Calculated properties

Ta5N6 (space group P63/mcm) by DFT (r2SCAN) -> energy of formation -1.31 eV per atom
Cs2ZrGe3O9 (space group No. 176) by hybrid DFT (HSE06) -> calculated band gap 5.65 eV
Cs3RbCu2P2 (space group No. 6) by hybrid DFT (HSE06) -> calculated band gap 1.50 eV
Pr2TiO5 (space group No. 62), (210) surface plane, top layer 3 O, then 2 O, from the bulk band edges by hybrid DFT (HSE06) (remark: 4f levels left out) -> surface electron affinity 1.72 eV
Mn3O5 (space group No. 2) by hybrid DFT (HSE06) -> calculated band gap 0.07 eV
Cu6Sn5 (space group No. 15), dilute limit of Mn doping by DFT (r2SCAN) (remark: it replaces Cu) -> heat of solution at saturation 0.21 eV, change of volume 3.5 Å³ per solute atom, solute moment 3.4 μB
CaPd2Ga3 (space group P6/mmm) by DFT (r2SCAN) -> interband ε2 (0.5 eV) 90, interband ε2 (0.75 eV) 64, interband ε2 (1 eV) 52, interband ε2 (1.25 eV) 29, interband ε2 (1.5 eV) 23, interband ε2 (2 eV) 12
InGa2Al (space group No. 123) by DFT (r2SCAN) -> absorption of a small sphere in water (400 to 700 nm) 2.0 μm²/μm³, absorption of a small sphere in water (700 to 1350 nm) 0.64 μm²/μm³
MnAg5Al (space group No. 123) by DFT (r2SCAN) -> energy of formation 0.09 eV per atom
Zr3ZnGa3 (space group No. 12) by DFT (r2SCAN) -> elastic constant (C11) 242 GPa, elastic constant (C12) 78.2 GPa, elastic constant (C13) 51.8 GPa, elastic constant (C22) 187 GPa, elastic constant (C23) 98.4 GPa, elastic constant (C33) 212 GPa
indium(III) phosphide, Be_{In}–O_{P} by hybrid DFT (HSE06) -> binding energy (positive if they attract) (Be_In(-1) + O_P(+1) + 2 h⁺ → Be_In–O_P(+2)) 1.36 eV, binding energy (positive if they attract) (Be_In(-1) + O_P(+1) → Be_In–O_P(0)) 0.75 eV
Cu3Sc3SeS5 (space group P31m), on the lattice of Cu3Al3SeS5 by PET-OMat-S (machine-learned potential) -> lowest optical phonon at the zone centre (negative if imaginary) -52.30 cm⁻¹
SnGeP2 (space group Ima2) by hybrid DFT (HSE06) -> calculated band gap with spin-orbit coupling 0.00 eV
Pb2Zn2SeTe3 (space group No. 115) by hybrid DFT (HSE06) -> volume 35.0 Å³ per atom
HfRuGe (space group No. 62) by r2SCAN+SOC -> density of states within about 0.4 eV of the Fermi level 0.345 states/eV per atom
BaCrSbO6 (space group No. 149) by r2SCAN+U -> elastic constant (C11) 217 GPa, elastic constant (C12) 116 GPa, elastic constant (C13) 48.3 GPa, elastic constant (C33) 102 GPa, elastic constant (C44) 30.7 GPa, elastic constant (C15) 18.6 GPa
BiIrS (space group No. 198) by r2SCAN shifted to the HSE06 gap -> refractive index at long wavelengths 4.14, electronic permittivity 17.2, refractive index at 589 nm 6.05, onset of direct absorption at 1 per μm 1.76 eV, calculated onset above band gap 0.36 eV, onset of direct absorption at 10 per μm 1.85 eV
Pt2RhSn (space group P4/mmm) by DFT (r2SCAN) -> bulk modulus 225 GPa
SnNb3O6 (space group No. 193) by hybrid DFT (HSE06) -> calculated band gap 0.00 eV
rhodochrosite (manganese(II) carbonate) (space group No. 167), at 300 K by r2SCAN+U -> frequency below which heat is carried in 100 nm grains (50%) 107 cm-1, frequency below which heat is carried in 100 nm grains (90%) 220 cm-1
amorphous Si93Mg7 oxynitride with 40% N by r2SCAN+rVV10 (remark: a learned potential made the glass; this method failed its lab check; its conductivities tend to be low) -> Allen-Feldman thermal conductivity at 300 K 1.05 W/(m K), thermal diffusivity at 300 K 0.552 mm²/s
KNa2H3F6 (space group No. 12) by HLE17 (remark: doubtful) -> hole mass (harmonic mean over directions) 6.179 m_e
IrSbS3 (space group No. 62), temperature: 600, bands: hse06, carriers: electrons, doping: 19 by r2SCAN's bands fitted to HSE06's (with spin-orbit coupling) -> band gap of the bands used, in HSE06 with spin-orbit coupling 1.11 eV
BaSrBiMgO6 (space group No. 216) by DFT (r2SCAN) -> permittivity at 633 nm (ε1) 2.4, permittivity at 633 nm (ε2) 0.21
GeSi2As4 (space group No. 121), at 600 K by DFT (r2SCAN) -> median free path (heat carriers) 43 nm, median speed (heat carriers) 2.3 km/s, median lifetime (heat carriers) 19 ps
Mg3Zn4Se7 (space group No. 160) by DFT (r2SCAN) -> energy of formation -1.10 eV per atom
PtRuAl2 (space group No. 225) by PET-OMat-S (machine-learned potential) -> volume 13.9 Å³ per atom
Sr2BN2F (space group Pnma), B vacancy by r2SCAN with HSE06 band edges -> zero phonon line (hole capture at charge 0) 2.45 eV, relaxation energy (hole capture at charge 0) 0.90 eV, mean phonon energy (hole capture at charge 0) 55 meV, lower bound on the Huang Rhys factor (hole capture at charge 0) 16.2, classical barrier to nonradiative capture (hole capture at charge 0) 0.67 eV, emission peak if radiative (hole capture at charge 0) 1.56 eV
Mg3HgS4 (space group Pmn21) by DFT (r2SCAN) -> vibrational free energy (50 K) 41 meV/atom, vibrational free energy (100 K) 37 meV/atom, vibrational free energy (200 K) 20 meV/atom, vibrational free energy (298 K) -6 meV/atom, vibrational free energy (600 K) -127 meV/atom, vibrational free energy (1000 K) -347 meV/atom
YNiCuZn (space group R3m), neutral Ni-on-Y antisite, 32-atom cell by TM -> density of states within about 0.4 eV of the Fermi level 0.605 states/eV per atom
Zr6PTe2 (space group No. 189) by DFT (r2SCAN) -> interband ε2 (0.5 eV) 65, interband ε2 (0.75 eV) 34, interband ε2 (1 eV) 26, interband ε2 (1.25 eV) 28, interband ε2 (1.5 eV) 34, interband ε2 (2 eV) 30
TiPtAl (space group P63/mmc) by DFT (r2SCAN) -> resistivity times mean free path along worst axis 20.7 ×10⁻¹⁶ Ω m²